DFT results

Task: estimate the DFT (r2SCAN) result for hexagonal IrNi2HfB2 [P6222, No. 180].
Answer: magnetic moment 0.00 μB/formula unit

Q: What does MGGAC give for full-Heusler InFeCo2?
A: The magnetic moment is 5.56 μB/formula unit.

Task: estimate the PBE+D3 result for cubic Ti4CdCu3O12 [Im-3, No. 204] (remark: in its own antiferromagnetic order).
Answer: magnetic moment per formula unit 0.00 μB

Q: What does DFT (r2SCAN) give for tetragonal Ti7PtO16 [P-42m, No. 111]?
A: The total spin moment is 0.00 μB/formula unit.

Task: estimate the r2SCAN+rVV10 result for monoclinic NbCrSe5 [P21/m, No. 11].
Answer: net magnetic moment 2.86 μB/formula unit

Q: What does DFT (r2SCAN) give for Ta7Ni6 [R-3m]?
A: The net magnetic moment is 0.00 μB/formula unit.

Task: estimate the rev-vdW-DF2 result for orthorhombic NdS3 [Cmcm, No. 63] (remark: another spin order may be lower).
Answer: magnetic moment 2.89 μB/formula unit

Q: What does AM05 give for rhombohedral CuNiCo2 [R3m, No. 160] (remark: other calculations of this phase find no net moment)?
A: The magnetic moment per formula unit is 3.61 μB.

Q: What does DFT (PBEsol) give for tetragonal CdPdZr4 [P4/mmm, No. 123]?
A: The net magnetic moment is 0.00 μB/formula unit.

Q: What does DFT (PBEsol) give for cubic FeLaO3 (remark: another spin order may be lower)?
A: The total spin moment is 2.77 μB per formula unit.

Task: estimate the r2SCAN+rVV10 result for orthorhombic PtNiSiP2Se [Pca21, No. 29].
Answer: net magnetic moment 0.00 μB/formula unit

Q: What does DFT-LDA give for FeCo2Sn3 [Cmmm] (remark: other calculations of this phase find no net moment)?
A: The magnetic moment per formula unit is 1.47 μB.

Task: estimate the DFT (r2SCAN) result for rhombohedral In3O4 [R-3m, No. 166].
Answer: total spin moment per formula unit 0.00 μB

Q: What does hybrid DFT (HSE06) give for ThTiGeO6 [Cm]?
A: The magnetic moment is 0.00 μB/formula unit.

Task: estimate the DFT (PBEsol) result for tetragonal CoFeB2 [I-4m2, No. 119].
Answer: magnetic moment 1.50 μB/formula unit

Q: What does DFT (PBE) give for cubic TiS2 [Pa-3, No. 205]?
A: The total magnetic moment per formula unit is 0.00 μB.